Simulation summary

With DFT (r2SCAN), we obtain for tetragonal Ru2MoAl (#123) a formation energy relative to the convex hull of 35 meV/atom, an energy of cohesion of 5.85 eV atom⁻¹, a density of states at the Fermi energy of 0.55 per eV per atom, a bare electronic specific heat coefficient γ of 5.16 mJ/(mol K²) and a crystallographic density D_x of 9.71 g/cm^3.
With DFT (r2SCAN), we obtain for orthorhombic NbGe (#19) a formation energy relative to the convex hull of 73 meV/atom, an energy of cohesion of 5.54 eV atom⁻¹, a density of states at the Fermi energy of 0.32 per eV per atom, a bare electronic specific heat coefficient γ of 1.52 mJ/(mol K²) and a crystallographic density D_x of 8.13 g/cm^3.
With DFT (r2SCAN), we obtain for tetragonal ordered SrIn0.5Ga0.5 (#123) a formation energy relative to the convex hull of 78 meV/atom, an energy of cohesion of 2.66 eV atom⁻¹, a density of states at the Fermi energy of 0.22 per eV per atom, a bare electronic specific heat coefficient γ of 1.02 mJ/(mol K²) and a crystallographic density D_x of 4.70 g/cm^3.
With DFT (r2SCAN), we obtain for hexagonal ScMgAu (#194) a formation energy relative to the convex hull of 8 meV/atom, an energy of cohesion of 3.71 eV atom⁻¹, a density of states at the Fermi energy of 0.56 per eV per atom, a bare electronic specific heat coefficient γ of 3.99 mJ/(mol K²), a crystallographic density D_x of 7.52 g/cm^3 and a heat of formation with spin-orbit effects included of -0.687 eV atom⁻¹.
With DFT (r2SCAN), we obtain for rhombohedral V3Fe4Ga (#166) a formation energy relative to the convex hull of 69 meV/atom, an energy of cohesion of 4.54 eV atom⁻¹, a density of states at the Fermi energy of 0.85 per eV per atom, a bare electronic specific heat coefficient γ of 15.92 mJ/(mol K²) and a crystallographic density D_x of 7.37 g/cm^3.
With r²SCAN+rVV10, we obtain for rhombohedral La8AsSe4S3 (#166) a formation energy relative to the convex hull of 4 meV/atom, an energy of cohesion of 5.86 eV atom⁻¹, a density of states at the Fermi energy of 0.50 per eV per atom, a bare electronic specific heat coefficient γ of 18.9 mJ/(mol K²) and a crystallographic density D_x of 6.09 g/cm^3.
Calculations on monoclinic Mn2Pd4Au3 (#12) with DFT (r2SCAN) yield a formation energy relative to the convex hull of 17 meV/atom, an energy of cohesion of 4.04 eV atom⁻¹, a density of states at the Fermi energy of 0.26 per eV per atom, a bare electronic specific heat coefficient γ of 5.49 mJ/(mol K²), a crystallographic density D_x of 13.19 g/cm^3 and a heat of formation with spin-orbit effects included of -0.360 eV atom⁻¹.
Calculations on orthorhombic CrAu6Al2 (#69) with DFT (r2SCAN) yield a formation energy relative to the convex hull of 2 meV/atom, an energy of cohesion of 3.72 eV atom⁻¹, a density of states at the Fermi energy of 0.25 per eV per atom, a bare electronic specific heat coefficient γ of 5.40 mJ/(mol K²), a crystallographic density D_x of 14.41 g/cm^3 and a heat of formation with spin-orbit effects included of -0.269 eV atom⁻¹.